{"formula": "EuCuIn4", "sg": "Cmcm, no. 63", "case": "(001)-oriented surface, half a plane of In termination above In and EuCuIn", "xc": "r2SCAN meta-GGA", "direction-averaged surface stress (tensile positive) [N/m]": 0.9}
{"formula": "rhombohedral Ni3C", "case": "Ta_Ni defect, 16.7% Ta", "xc": "r2SCAN+SOC", "remark": "doubtful: the average over energy may be far from the value at the Fermi level itself, and can even change the other way", "D(E) averaged from about 0.4 eV below to about 0.4 eV above EF [states/eV per atom]": 0.539}
{"formula": "monoclinic InNbO4", "case": "Nb_In defect", "xc": "r2SCAN with HSE06 band edges", "number of unpaired electrons (q = +2)": 0.00, "number of unpaired electrons (q = +1)": 1, "number of unpaired electrons (q = 0)": 2}
{"formula": "P-3m1 SiTe2(01-11) on Pnma SrCaSi(101)", "xc": "r2SCAN+rVV10", "remark": "this method failed a lab check: work of separation", "work of separation [J/m^2]": 1.19}
{"formula": "Li2VF6", "sg": "P42/mnm, no. 136", "xc": "Boltzmann equation in r2SCAN+U", "coherence fraction κC/κL at room temperature (r2SCAN+U, BTE) [%]": 19.50, "mean fractional linewidth ⟨Γ/ω⟩ at room temperature from the r2SCAN+U phonon Boltzmann equation [%]": 6.50}
{"formula": "Zr5O2N", "sg": "C2/c, no. 15", "xc": "r2SCAN meta-GGA", "magnetic moment per atom [Bohr magnetons per atom]": 0.00}
{"formula": "Li2Ni(CO3)2", "sg": "P21/c, no. 14", "xc": "r2SCAN+U", "effective hole mass parallel to b [mₑ]": 2.7, "effective mass of holes at 7° to the c-axis [mₑ]": 9.8, "hole effective mass at 7° from the normal to the bc plane [mₑ]": 30}
{"formula": "TlEuPS4", "sg": "Pnma, no. 62", "xc": "r2SCAN+rVV10", "heat of formation [eV/atom]": -1.08}